DFT results

Task: estimate the GGA-PBEsol result for a Lu$_{\mathrm{Sc}}$ center in Al$_4$Pd$_5$Sc (space group P4/mmm) (sublattice concentration 1/4).
Answer: density of states within about 0.4 eV of the Fermi level 0.439 states/eV per atom

Task: estimate the HSE06+D3(BJ) result for As$_5$P$_3$ (space group P3m1).
Answer: density of states within about 0.4 eV of the Fermi level 0.130 states/eV per atom, shear modulus (Hill average) 36.22 GPa, Young's modulus (Hill average) 80.47 GPa, highest zone-centre vibration of the computed cell 413.5 cm⁻¹, energy of mixing from P and As in the P-3m1 structure 34.38 meV/atom and Poisson's ratio (Hill average) 0.111

Task: estimate the GGA-PBEsol result for Ga substituting for Al in Zr5Al3N (space group P63/mcm) (1 in 12).
Answer: density of states within about 0.4 eV of the Fermi level 0.704 states/eV per atom

Task: estimate the r²SCAN result for CoGe$_2$IrTa$_2$ (space group Pmc2$_1$) (+2.4% (100) biaxial strain, out-of-plane dimension fixed) (remark: doubtful: the average over energy may be far from the value at the Fermi level itself, and can even change the other way).
Answer: density of states within about 0.4 eV of the Fermi level 0.409 states/eV per atom

Task: estimate the r²SCAN+D3(BJ) result for a Se$_{\mathrm{i}}$ (q = 0) center in Hf$_5$S$_3$Se$_5$Te$_2$ (space group P3m1) (supercell of 45 atoms).
Answer: density of states within about 0.4 eV of the Fermi level 0.240 states/eV per atom

Task: estimate the GGA-PBEsol result for CrFeInY$_2$ (space group Pmmm) (1:1 superlattice).
Answer: density of states within about 0.4 eV of the Fermi level 0.973 states/eV per atom, shear modulus (Hill average) 39.05 GPa, Young's modulus (Hill average) 101.6 GPa, Poisson's ratio (Hill average) 0.301, longitudinal speed of sound in a polycrystal 4.593 km/s and transverse speed of sound in a polycrystal 2.452 km/s

Q: What does GGA-PBEsol give for Sr2YScPd4Zn4 (space group C2/m)?
A: The density of states within about 0.4 eV of the Fermi level is 0.598 states/eV per atom, the shear modulus (Hill average) is 19.10 GPa, the Young's modulus (Hill average) is 52.09 GPa, the Poisson's ratio (Hill average) is 0.364, the longitudinal speed of sound in a polycrystal is 3.669 km/s and the transverse speed of sound in a polycrystal is 1.698 km/s.

Q: What does r²SCAN give for B$_8$Co$_3$Fe$_5$ (space group Cm) (remark: doubtful)?
A: The density of states within about 0.4 eV of the Fermi level is 0.502 states/eV per atom, the spin polarisation near the Fermi level is -43.21 % and the largest spin moment on one atom is 1.656 μB.

Task: estimate the HSE result for GaRh$_6$Sc$_5$ (space group Immm).
Answer: density of states within about 0.4 eV of the Fermi level 0.211 states/eV per atom

Q: What does r²SCAN give for MgCdSc3Ag (space group I4/mmm)?
A: The density of states within about 0.4 eV of the Fermi level is 0.871 states/eV per atom.

Task: estimate the DFT-LDA result for Cu$_3$In (space group I4/mmm).
Answer: density of states within about 0.4 eV of the Fermi level 0.284 states/eV per atom

Q: What does GGA-PBEsol give for B$_2$C$_2$FeMn$_3$ (space group Pm)?
A: The density of states within about 0.4 eV of the Fermi level is 0.677 states/eV per atom, the spin polarisation near the Fermi level is -21.19 %, the shear modulus (Hill average) is 145.6 GPa, the Young's modulus (Hill average) is 380.7 GPa, the highest zone-centre vibration of the computed cell is 765.4 cm⁻¹ and the largest spin moment on one atom is 1.522 μB.

Task: estimate the GGA-PBEsol result for a Ta$_{\mathrm{Ti}}$ center in MoSbTi$_2$ (space group P4/mmm) (sublattice concentration 1/16).
Answer: density of states within about 0.4 eV of the Fermi level 0.707 states/eV per atom

Q: What does HSE06+D3(BJ) give for NbSe$_8$Sn$_2$Ti (space group P3m1)?
A: The density of states within about 0.4 eV of the Fermi level is 0.199 states/eV per atom.

Q: What does BEEF-vdW give for MoNbSeTe$_3$ (space group P$\bar{6}$m2) (-1.5% strain applied along the [1$\bar{1}$00] axis)?
A: The density of states within about 0.4 eV of the Fermi level is 0.632 states/eV per atom, the energy relative to the unstrained cell is 1.671 meV/atom and the uniaxial stress, positive in tension is -1.280 GPa.

Q: What does BEEF-vdW give for LuSc2S4 (space group C2/m)?
A: The density of states within about 0.4 eV of the Fermi level is 0.340 states/eV per atom.

Task: estimate the r²SCAN result for a Cu$_{\mathrm{Al}}$ (q = 0) center (next to 6 Al, 4 Cu and 2 Pt) in Al$_3$Cu$_2$Pt$_3$ (space group P4mm) (supercell of 32 atoms).
Answer: density of states within about 0.4 eV of the Fermi level 0.331 states/eV per atom

Task: estimate the optB88-vdW result for GePtW (space group Pnma) (using the TiPtGe cell parameters).
Answer: density of states within about 0.4 eV of the Fermi level 0.526 states/eV per atom

Task: estimate the BEEF-vdW result for a C$_{\mathrm{i}}$ (q = 0) center in Al$_8$Cu$_4$Zr (space group Immm) (supercell of 26 atoms).
Answer: density of states within about 0.4 eV of the Fermi level 0.316 states/eV per atom

Task: estimate the r²SCAN result for Cl$_5$CsFTcTl (space group P4mm).
Answer: density of states within about 0.4 eV of the Fermi level 0.860 states/eV per atom and energy relative to the Imm2 order -10.80 meV/atom

Task: estimate the GGA-PBEsol result for Mo4Ir2PtAg (space group Pmm2).
Answer: density of states within about 0.4 eV of the Fermi level 0.597 states/eV per atom

Q: What does r²SCAN give for a neutral Ga vacancy (14-fold site) in YCo4Ga8 (space group I4/mmm) (26-atom cell)?
A: The density of states within about 0.4 eV of the Fermi level is 0.643 states/eV per atom.

Q: What does r²SCAN give for Mg substituting for Zn (next to 3 In and 6 Sc) in ScZnIn (space group P31m) (1 in 9)?
A: The density of states within about 0.4 eV of the Fermi level is 0.596 states/eV per atom.

Q: What does HSEsol give for a Pt$_{\mathrm{Ni}}$ center in Ca$_2$NiRh$_3$ (space group R$\bar{3}$m) (sublattice concentration 1/4)?
A: The density of states within about 0.4 eV of the Fermi level is 0.536 states/eV per atom.

Q: What does r²SCAN give for FeNi$_5$ (space group P2/m)?
A: The density of states within about 0.4 eV of the Fermi level is 0.776 states/eV per atom, the spin polarisation near the Fermi level is -64.76 % and the largest spin moment on one atom is 3.120 μB.

Task: estimate the WC result for C$_3$Ge$_7$Si$_2$ (space group P3m1).
Answer: density of states within about 0.4 eV of the Fermi level 0.173 states/eV per atom

Q: What does GGA-PBEsol give for Mn2Ru5RhGa4 (space group Cm) (+1% biaxial strain in the (010) plane) (remark: not the ground state)?
A: The density of states within about 0.4 eV of the Fermi level is 0.622 states/eV per atom, the spin polarisation near the Fermi level is 24.71 %, the largest spin moment on one atom is 2.792 μB, the energy relative to the unstrained cell is 2.866 meV/atom and the mean in-plane stress, positive in tension is 3.501 GPa.

Q: What does vdW-DF2 give for As$_2$Bi$_4$GaIn$_5$ (space group C2)?
A: The density of states within about 0.4 eV of the Fermi level is 0.226 states/eV per atom.

Task: estimate the GGA-PBEsol result for AlK$_2$O$_6$Ta (space group I4/mmm).
Answer: density of states within about 0.4 eV of the Fermi level 0.684 states/eV per atom

Q: What does r²SCAN+D3(BJ)-ATM give for a neutral O interstitial in Ba2TiRuO6 (space group P4/mmm) (30-atom cell)?
A: The density of states within about 0.4 eV of the Fermi level is 0.151 states/eV per atom, the spin polarisation near the Fermi level is -58.97 %, the net spin moment of the cell is 6.064 μB and the largest spin moment on one atom is 1.270 μB.

Task: estimate the r²SCAN+rVV10 result for a neutral Ta-on-Hf antisite (site 1 of 2) in Hf3TaSe8 (space group P-3m1) (36-atom cell).
Answer: density of states within about 0.4 eV of the Fermi level 0.314 states/eV per atom

Task: estimate the HSE result for NaLaNiCuAs2 (space group P-6m2) (2 + 2 superlattice).
Answer: density of states within about 0.4 eV of the Fermi level 0.285 states/eV per atom, shear modulus (Hill average) 33.74 GPa, Young's modulus (Hill average) 83.47 GPa, elastic constant C11 148.0 GPa, elastic constant C12 65.23 GPa and elastic constant C13 21.00 GPa